Calculated properties

NiCu4 (I4/m), (110) surface, 11.9 Å film; DFT (PBEsol); electron work function 4.5 eV
LuCu2 (Imma), (011) surface, ending in Cu over LuCu; r2SCAN meta-GGA; electron work function 3.9 eV
LaAg4Ga2 (Cmmm), (150) surface; r2SCAN meta-GGA; electron work function 3.9 eV
tetragonal MgMnP(100) (P4/nmm), 7.4 Å slab; HSE06 hybrid DFT; electron work function 4.1 eV
A15 Ti₃Ir(111) (Pm3̄n), terminated by Ir over 3 Ti; r2SCAN meta-GGA; electron work function 3.7 eV
ZrTa4N6 (P6322), (11-22) surface; r2SCAN meta-GGA; electron work function 4.0 eV
triclinic CaYSi₂Te₆(1̄11) (P1̄); r2SCAN+rVV10; electron work function 5.6 eV
tetragonal In₅GaPb₄(211) (P4/m); r2SCAN meta-GGA; electron work function 3.9 eV
monoclinic Ti₃MoC₄(010) (C2/m), 7.6 Å slab; r2SCAN meta-GGA; electron work function 3.9 eV
cubic BaPdSi(201) (P2₁3); DFT (PBEsol); electron work function 3.2 eV
tetragonal Sr₄ZnIn₃(100) (P4/mmm), terminated by half a plane of Sr over ZnIn₃; r2SCAN meta-GGA; electron work function 2.6 eV
orthorhombic Sc₃SiS₂(001) (Immm), terminated by ScS over ScSi; r2SCAN meta-GGA; electron work function 2.7 eV
Y3InC (Pm-3m), (110) surface; r2SCAN+rVV10; electron work function 2.4 eV
orthorhombic Mn₂Pd₃(001) (Cmcm); r2SCAN meta-GGA; electron work function 4.4 eV
orthorhombic BiSc₆Se₄(130) (Cmcm); r2SCAN meta-GGA; electron work function 3.2 eV
orthorhombic NiCu₃(001) (Pmmm), terminated by Cu over Cu and Ni; r2SCAN meta-GGA; electron work function 4.1 eV
trigonal Ta₄Nb₅(101̄0) (P3̄m1), 8.0 Å slab; HISS; electron work function 3.9 eV
hexagonal-diamond Ge (P63/mmc), (10-10) surface; r2SCAN meta-GGA; electron work function 4.6 eV [observed: Ge (cubic, Fd-3m): work function = 4.8 eV (300 K)]
ScPd, thin film exposing the (110) face, around 9 angstroms thick, outermost scandium swapped out for yttrium; mBEEF; electron work function 2.4 eV
cubic Sr₆Mg₂N(100) (Fm3̄m), terminated by Sr₄N over Sr; r2SCAN meta-GGA; electron work function 2.6 eV
Mo2CoNi (I4/mmm), (100) surface, 3.7 Å film; DFT-LDA; electron work function 4.7 eV
SrLa7 (Immm), (100) surface, 9.2 Å film; r2SCAN meta-GGA; electron work function 2.8 eV
orthorhombic YCuSi₂(111) (Cmcm); r2SCAN meta-GGA; electron work function 3.8 eV
Mg2RhPt2 (I4/mmm), (110) surface; DFT (PBEsol); electron work function 4.4 eV
W5N6 (P63/mcm), (11-24) surface; r2SCAN meta-GGA; electron work function 4.3 eV
Ti2Nb3N5 (I4/mmm), (110) surface, 8.6 Å film; r2SCAN meta-GGA; electron work function 2.8 eV
orthorhombic CeAu₄Si₂(110) (Cmmm), terminated by half a plane of Ce over Au; r2SCAN meta-GGA; electron work function 3.3 eV
trigonal Co₂Ga₃(0001) (P3̄m1), terminated by Ga over Co; r2SCAN meta-GGA; electron work function 4.7 eV
rhombohedral RbPdF₆(112̄0) (R3̄m), 7.7 Å slab; DFT (PBEsol); electron work function 8.7 eV
tetragonal LaIr₂Ge₂(101) (P4/nmm), terminated by half a plane of La over IrGe; r2SCAN meta-GGA; electron work function 3.3 eV
tetragonal ScBiSe(110) (P4/nmm), 10.8 Å slab; r2SCAN meta-GGA; electron work function 3.6 eV
hexagonal LaNbGe₃(112̄0) (P6₃/mmc); r2SCAN+rVV10; electron work function 4.4 eV